Calculated properties

ScInN2 (R3m), +1.6% biaxial strain in the (0001) plane, other dimensions held by DFT-LDA → elastic strain energy 8.214 meV atom⁻¹, direction-averaged in-plane stress σip (positive for tension) 5.474 GPa
Fe2OF4 (I4/mmm) by r²SCAN+U fit to orders → magnon bandwidth W from a fit to the energies of magnetic configurations 114 meV, θCW (fit to energies of magnetic configurations) -1209 K, magnon speed from a fit to the energies of magnetic configurations 40.1 km/s
MgSc2S4 (Fd-3m) by r²SCAN, of the electrons alone → RI 2.397, Δn 0.000
Ni2(OH)3Br (P2_1/m) by GGA-PBE → largest site-resolved magnetic moment 1.53 μ_B, spontaneous magnetization 0.00 T, ferromagnetic stabilization energy relative to the lowest competing magnetic order -16 meV per magnetic atom